crystal, symmetry, functional, remark, result
ErS/β-Ga2O3(100) interface, -, r2SCAN with HSE06 band edges, this method failed its lab check; 4f levels left out, electron barrier height 0.18 eV; hole barrier height 4.00 eV
trigonal Ga3Al2BP6, No. 156, PET-OMat-S (machine-learned potential), -, frequency of the lowest Γ-point optical mode (negative values denote imaginary frequencies) 53.78 1/cm
rhombohedral K2Ti(OH)6, No. 148, r2SCAN+rVV10, -, bulk modulus 28 GPa
hexagonal gadolinium oxide, No. 164, r²SCAN, -, main component Vzz of the EFG tensor at Gd 14.9 ×10²¹ V/m²; quadrupole asymmetry parameter for gadolinium 0.00; abs(CQ) for Gd 456 MHz; highest ν_NQR(Gd) 228 MHz